{"compound": "TiPtAu", "space_group": "P4/nmm", "method": "r²SCAN", "lattice constant a [Å]": 3.373, "unit cell dimension c [Å]": 8.534, "ρ [g/cm^3]": 15.05, "average nearest-neighbor distance ⟨d_NN⟩ [Å]": 2.695}
{"compound": "hexagonal Zr₆PdAs₂", "space_group": "P6̄2m", "method": "r²SCAN", "mean atomic volume [Å3/atom]": 20}
{"compound": "hexagonal Ti₄AlSnC₂", "space_group": "P6̄m2", "method": "r²SCAN", "ε_2^inter(0.5 eV)": 31, "ε_2^inter(0.75 eV)": 30, "ε_2^inter(1 eV)": 32, "ε_2^inter(1.25 eV)": 26, "ε_2^inter(1.5 eV)": 20, "ε_2^inter(2 eV)": 18}
{"compound": "tetragonal AgHfPd", "space_group": "P4/nmm", "method": "r²SCAN", "lowest ω_opt(Γ) (< 0 if imaginary) [cm-1]": 74.52}
{"compound": "orthorhombic UOCl₂", "space_group": "Pbam", "method": "r2SCAN+U", "conduction-band density-of-states effective mass [m_e]": 12, "effective density of states for electrons at room temperature [cm⁻³]": 1.1e+21, "energy distance to the next-lowest conduction band with the same spin orientation [eV]": 0.00, "separation between the spin-up and spin-down conduction band minima [eV]": 1.03, "m_h* [m_e]": 46, "DOS effective mass m*_DOS (holes) [m_e]": 14}
{"compound": "zinc-blende InP", "space_group": "F-43m", "system": "Be on In's site", "method": "r2SCAN+rVV10 with HSE06 band edges", "acceptor ionization energy (0/−1) [eV]": 0.04, "(0/−1) CTL below the CBM [eV]": 1.37, "lab value": "InP (F-43m): defect level above the valence band = 0.041 eV (for Be, shallow acceptor), defect level above the valence band = 41 meV, or 0.041 eV (for Be, acceptor, cation site, photoluminescence)"}
{"compound": "monoclinic Ba₃In₂As₄", "space_group": "C2/c", "method": "r2SCAN+rVV10", "mean phonon frequency ⟨ω⟩ for Ba atoms [cm-1]": 78, "mean phonon frequency ⟨ω⟩ for In atoms [cm-1]": 117, "mean phonon frequency ⟨ω⟩ for As atoms [cm-1]": 137}
{"compound": "Cu₂SiSe₃(010) with a Ni₃S₂(011̄2) overlayer", "method": "r2SCAN+rVV10", "minimum distance across the interface d_min [Å]": 2.22, "interfacial dipole [eV]": -0.56}
{"compound": "Sc3Pd4Sn4", "space_group": "Immm", "method": "r²SCAN", "plasma frequency [eV]": 2.87, "root-mean-square Fermi velocity [×10⁵ m/s]": 3.03, "electrical resistivity times electron MFP [×10⁻¹⁶ Ω m²]": 20.3, "minimum plasma energy ħω_p [eV]": 2.33, "largest intraband plasma frequency [eV]": 3.25, "ρλ along the most favorable axis [×10⁻¹⁶ Ω m²]": 17.1}
{"compound": "CuCr2S4", "space_group": "Fd-3m", "method": "r²SCAN", "bare intraband plasma frequency ħω_p [eV]": 1.71, "solar absorptance α_s (opaque) [%]": 67, "VLT (10 nm film) [%]": 44, "average interband ε₂ between 800 and 2500 nm": 7.4}
{"compound": "Rb5I4Br", "space_group": "I4/mmm", "method": "r2SCAN+rVV10", "hull distance [meV/atom]": 8, "cohesion energy [eV per atom]": 2.90, "ρ [g/cm^3]": 3.58, "DFT+SOC formation energy [eV per atom]": -1.745}
{"compound": "hexagonal Ti₃Pt₂In₃", "space_group": "P6̄2m", "method": "r²SCAN", "electric field gradient V_zz at Ti [×10²¹ V/m²]": 5.12, "EFG asymmetry (Ti)": 0.25, "unsigned quadrupole coupling constant (QCC) of Ti [MHz]": 30.6, "highest-frequency Ti NQR line [MHz]": 6.51, "electric field gradient V_zz at In [×10²¹ V/m²]": -9.10, "EFG asymmetry (In)": 0.07}